Computed values

compound; symmetry; functional; result
trigonal Sc2CuAgSn2; P3m1; r2SCAN; "unscreened Drude plasma frequency ħω_p 1.88 eV; minimum unscreened plasma energy over polarizations 1.33 eV; energy of the lowest-lying plasmon 13.24 eV; absorptance averaged over the solar spectrum in the opaque limit 49 %; visible light transmittance of a 10 nm film 22 %; spectral width of the indefinite-permittivity range 0.00 eV"
Sr2MgSn6; P-3m1; r2SCAN; "unscreened Drude plasma frequency ħω_p 4.96 eV; minimum unscreened plasma energy over polarizations 3.29 eV; energy of the lowest-lying plasmon 12.18 eV; −Re(ε)/Im(ε) at a wavelength of 633 nm 0.20; absorptance averaged over the solar spectrum in the opaque limit 36 %; visible light transmittance of a 10 nm film 21 %"
tetragonal Hf4WIn3; P4/mmm; r2SCAN; "unscreened Drude plasma frequency ħω_p 3.65 eV; minimum unscreened plasma energy over polarizations 1.38 eV; energy of the lowest-lying plasmon 14.74 eV; absorptance averaged over the solar spectrum in the opaque limit 44 %; visible light transmittance of a 10 nm film 20 %; spectral width of the indefinite-permittivity range 0.00 eV"
tetragonal Hf5Zn4Al; P4/mmm; r2SCAN; "unscreened Drude plasma frequency ħω_p 2.84 eV; minimum unscreened plasma energy over polarizations 1.80 eV; energy of the lowest-lying plasmon 16.29 eV; absorptance averaged over the solar spectrum in the opaque limit 44 %; visible light transmittance of a 10 nm film 18 %; spectral width of the indefinite-permittivity range 0.00 eV"
tetragonal NdRuGe; P4/nmm; r2SCAN; "unscreened Drude plasma frequency ħω_p 3.18 eV; minimum unscreened plasma energy over polarizations 3.06 eV; energy of the lowest-lying plasmon 14.88 eV; absorptance averaged over the solar spectrum in the opaque limit 50 %; visible light transmittance of a 10 nm film 24 %; spectral width of the indefinite-permittivity range 0.00 eV"
orthorhombic LaInGaSn; Pmmm; r2SCAN; "unscreened Drude plasma frequency ħω_p 6.03 eV; minimum unscreened plasma energy over polarizations 5.69 eV; energy of the lowest-lying plasmon 12.85 eV; −Re(ε)/Im(ε) at a wavelength of 633 nm 0.81; absorptance averaged over the solar spectrum in the opaque limit 28 %; visible light transmittance of a 10 nm film 20 %"
tetragonal Mg2Pt; I4/mcm; r2SCAN; "unscreened Drude plasma frequency ħω_p 4.86 eV; minimum unscreened plasma energy over polarizations 3.90 eV; energy of the lowest-lying plasmon 8.34 eV; −Re(ε)/Im(ε) at a wavelength of 633 nm 0.93; absorptance averaged over the solar spectrum in the opaque limit 30 %"
orthorhombic CoNiP; Pnma; r2SCAN; "unscreened Drude plasma frequency ħω_p 2.31 eV; minimum unscreened plasma energy over polarizations 2.26 eV; energy of the lowest-lying plasmon 22.38 eV; absorptance averaged over the solar spectrum in the opaque limit 46 %; visible light transmittance of a 10 nm film 24 %; spectral width of the indefinite-permittivity range 0.00 eV"
tetragonal DyRuAsO; P4/nmm; r2SCAN; "unscreened Drude plasma frequency ħω_p 2.83 eV; minimum unscreened plasma energy over polarizations 0.42 eV; energy of the lowest-lying plasmon 17.03 eV; absorptance averaged over the solar spectrum in the opaque limit 60 %; visible light transmittance of a 10 nm film 25 %; spectral width of the indefinite-permittivity range 0.35 eV"
orthorhombic Nb12ZnSn3; Pmmm; r2SCAN; "unscreened Drude plasma frequency ħω_p 3.01 eV; minimum unscreened plasma energy over polarizations 2.95 eV; energy of the lowest-lying plasmon 18.85 eV; −Re(ε)/Im(ε) at a wavelength of 633 nm 0.06; absorptance averaged over the solar spectrum in the opaque limit 38 %; visible light transmittance of a 10 nm film 19 %"
tetragonal AgGa2Te4; P-42m; r²SCAN+rVV10; "unscreened Drude plasma frequency ħω_p 2.72 eV; minimum unscreened plasma energy over polarizations 1.27 eV; energy of the lowest-lying plasmon 14.99 eV; absorptance averaged over the solar spectrum in the opaque limit 70 %; visible light transmittance of a 10 nm film 68 %; spectral width of the indefinite-permittivity range 0.40 eV"
monoclinic BaLaPd2; P21/m; r2SCAN; "unscreened Drude plasma frequency ħω_p 3.67 eV; minimum unscreened plasma energy over polarizations 3.14 eV; energy of the lowest-lying plasmon 9.54 eV; absorptance averaged over the solar spectrum in the opaque limit 50 %; visible light transmittance of a 10 nm film 34 %; spectral width of the indefinite-permittivity range 0.00 eV"